Simulation summary

I-42m Cu2ZnSiTe4(001) on I-4m2 KGa3(112) by r2SCAN+rVV10 with HSE06 band edges -> valence offset (film less substrate) -0.463 eV, conduction offset (film less substrate) -0.104 eV
Y3TaO7 (110) on top of cubic GeTe (111) by r2SCAN+rVV10 with HSE06 band edges -> valence offset (film less substrate) -3.84 eV, conduction offset (film less substrate) 0.94 eV
I-42d CuAlSe2(101) on I-42d ZnSiAs2(101), fit 2 by HSE06 (remark: this method missed its lab check) -> valence offset (film less substrate) -0.96 eV, conduction offset (film less substrate) -0.35 eV
SnS2 (0001) on top of Bi2Te2Se (0001) by r2SCAN+rVV10 with HSE06 band edges -> valence offset (film less substrate) -1.82 eV
LaOBr (001) on top of hexagonal CuI (10-10) by r2SCAN+rVV10 with HSE06 band edges -> valence offset (film less substrate) -1.82 eV, conduction offset (film less substrate) 0.607 eV
Bi4Si3O12 (100) on top of BeO (11-20) by r2SCAN+rVV10 with HSE06 band edges -> valence offset (film less substrate) 0.38 eV
P31c Ge3N4(10-10) on F-43m InP(110) by r2SCAN+rVV10 with HSE06 band edges -> valence offset (film less substrate) -1.52 eV, conduction offset (film less substrate) 0.918 eV
BaCeO3 (010) on top of InGaSb2 (001) [zincblende (100)] by r2SCAN+rVV10 with HSE06 band edges -> valence offset (film less substrate) -2.82 eV, conduction offset (film less substrate) 0.965 eV
Ba2ZnO3 (001) on top of SiSe2 (110) by r2SCAN+rVV10 with HSE06 band edges -> valence offset (film less substrate) 0.98 eV, conduction offset (film less substrate) 2.79 eV
NiSi3P4 (100) on top of Ba4Sb2O (001) by r2SCAN+rVV10 with HSE06 band edges -> valence offset (film less substrate) -0.15 eV, conduction offset (film less substrate) -0.20 eV
SiGe (110) on top of Bi2O2Se (103) by r2SCAN+rVV10 with HSE06 band edges -> valence offset (film less substrate) 1.19 eV, conduction offset (film less substrate) 1.24 eV
Ge4As2Te7 (0001) on top of PbS (100), coincidence cell 2 by r2SCAN+rVV10 with HSE06 band edges -> valence offset (film less substrate) -0.0395 eV
TiO2 (110) [P4_2/mnm] on top of hexagonal CdS (11-20) by r2SCAN+rVV10 with HSE06 band edges -> valence offset (film less substrate) -1.94 eV, conduction offset (film less substrate) -0.76 eV
ScAuSn (100) on top of NaTlO2 (10-14) by r2SCAN+rVV10 with HSE06 band edges -> valence offset (film less substrate) 2.11 eV, conduction offset (film less substrate) 0.443 eV
CuAlS2 (110) on top of Cu2SiS3 (010) by r2SCAN+rVV10 with HSE06 band edges -> valence offset (film less substrate) -0.701 eV, conduction offset (film less substrate) -0.0713 eV
MgWO4 (010) on top of SnO2 (100) by r2SCAN+rVV10 with HSE06 band edges -> valence offset (film less substrate) 0.434 eV, conduction offset (film less substrate) 2.39 eV
Rb2S5 (001) on top of hexagonal CdS (10-10) by r2SCAN+rVV10 with HSE06 band edges -> valence offset (film less substrate) 0.25 eV, conduction offset (film less substrate) 0.82 eV
F-43m GaAs(100) on I-42m Cu2ZnGeSe4(001) by r2SCAN+rVV10 with HSE06 band edges -> valence offset (film less substrate) 0.83 eV, conduction offset (film less substrate) 1.34 eV
KYS2 (10-14) on top of MgSiAs2 (001) by r2SCAN+rVV10 with HSE06 band edges -> valence offset (film less substrate) -1.62 eV, conduction offset (film less substrate) -0.13 eV
I-42d CuAlTe2(110) on F-43m CuI(110) by r2SCAN+rVV10 (remark: not checked against measurements) -> valence offset (film less substrate) 0.16 eV, conduction offset (film less substrate) 0.19 eV
GeS (100) on top of hexagonal MoTe2 (0001) by r2SCAN+rVV10 with HSE06 band edges -> valence offset (film less substrate) -0.01 eV, conduction offset (film less substrate) 0.47 eV
InF3 (0001) on top of InSe (0001) [P6_3/mmc] by r2SCAN+rVV10 with HSE06 band edges -> valence offset (film less substrate) -4.49 eV, conduction offset (film less substrate) 0.821 eV
TiPtSn (110) on top of TlBr (110) by r2SCAN+rVV10 with HSE06 band edges -> valence offset (film less substrate) 1.28 eV, conduction offset (film less substrate) 0.632 eV
Pm-3m ScF3(100) on Pm-3m BaSnO3(100) by r2SCAN+rVV10 with HSE06 band edges -> valence offset (film less substrate) -5.85 eV, conduction offset (film less substrate) 0.355 eV